NiPd₅Zn₂ (space group No. 47), neutral missing Zn atom, at the Zn-rich extreme
functional: r²SCAN
formation enthalpy: 2.16 eV

Hf₄PdCu (space group No. 123), neutral H interstitial, 54-site supercell, all Δμ = 0 relative to the elemental phases
functional: r²SCAN
formation enthalpy: -0.75 eV

Ti₃AgCu₄ (space group No. 25), neutral missing Cu atom (next to 4 Ag, 6 Cu and 2 Ti), 32-site supercell, all Δμ = 0 relative to the elemental phases
functional: HSE
remark: doubtful: it includes the strain energy of another functional's geometry
formation enthalpy: 1.03 eV

CdAlSbS (space group Pca21), neutral S vacancy, S-rich
functional: r2SCAN+rVV10
formation enthalpy: 3.38 eV

pyrite-type ZnSe2 (space group Pa-3), neutral Zn vacancy, Zn-rich
functional: r2SCAN+rVV10
formation enthalpy: 1.79 eV

In₂Al₃N₅ (space group No. 119), neutral missing N atom (site 3 of 3), 50-site supercell, all Δμ = 0 relative to the elemental phases
functional: DFT-LDA
remark: doubtful: it includes the strain energy of another functional's geometry
formation enthalpy: 3.43 eV

SiGe (space group No. 5), neutral missing Ge atom (site 2 of 3), Ge-rich limit, 30-atom supercell
functional: OFR2
remark: doubtful: it includes the strain energy of another functional's geometry
formation enthalpy: 3.35 eV

CuGeAsTe (space group Pmn21), neutral Cu vacancy, Cu-rich
functional: r2SCAN+rVV10
formation enthalpy: 0.17 eV

K3CuC4N4 (space group R3c), neutral K interstitial, 48-atom cell, from the pure elements
functional: HSE
remark: doubtful: it includes the strain energy of another functional's geometry
formation enthalpy: 2.23 eV

CaPtSn (space group No. 62), neutral missing Sn atom, at the Sn-rich extreme
functional: r²SCAN
formation enthalpy: 2.29 eV

LiLaGe₂ (space group No. 62), neutral missing Li atom, 32-site supercell, all Δμ = 0 relative to the elemental phases
functional: r2SCAN+rVV10+SOC
remark: doubtful: it includes the strain energy of another functional's geometry
formation enthalpy: 1.23 eV

Li₂ClBr (space group No. 115), neutral Br antisite on the Cl site, 32-site supercell, all Δμ = 0 relative to the elemental phases
functional: r²SCAN
formation enthalpy: 0.44 eV

ZrO₂ (zirconia) (space group No. 29), neutral missing Zr atom, at the Zr-rich extreme
functional: r²SCAN
formation enthalpy: 15.65 eV

Ca₂Pb (dicalcium plumbide) (space group No. 62), neutral Cu interstitial, Pb-rich limit, 24-atom supercell
functional: GGA-PBEsol
formation enthalpy: 1.12 eV

SrGeTeO₆ (space group No. 149), neutral missing Te atom, at the Te-rich extreme
functional: r²SCAN
formation enthalpy: 10.76 eV

Mg₃Zn₄O₇ (space group No. 5), neutral missing Mg atom (site 2 of 2), 28-site supercell, all Δμ = 0 relative to the elemental phases
functional: BEEF-vdW
remark: doubtful: it includes the strain energy of another functional's geometry
formation enthalpy: 8.17 eV